AMSET without the carriers' screening of phonons (r2SCAN's bands fitted to HSE06's, with spin-orbit coupling) run on CuSbTe2 (copper antimony ditelluride) in P3m1, temperature: 300, bands: hse06, carriers: holes, doping: 19 finished: share of polar phonons in the pure crystal's scattering of holes at 300 K = 91 %, rate at which polar phonons scatter holes in the pure crystal at 300 K = 42.2 per ps, conductivity with 10¹⁹ holes per cm³ at 300 K by AMSET = 215 S/cm, Seebeck coefficient with 10¹⁹ holes per cm³ at 300 K by AMSET = 281 μV/K
AMSET without the carriers' screening of phonons (r2SCAN's bands fitted to HSE06's, with spin-orbit coupling) run on AgScSe2 in P-3m1 finished: share of polar phonons in the pure crystal's scattering of holes at 300 K = 98 %, ratio of the best axis's peak power factor with holes at 300 K by AMSET to the worst axis's at that doping = 2.1, peak power factor with holes at 300 K by AMSET along the best axis = 3.5 μW/(cm K²), conductivity with 10¹⁹ holes per cm³ at 300 K by AMSET = 110 S/cm, mobility with 10¹⁹ holes per cm³ at 300 K by AMSET = 69 cm²/(V s)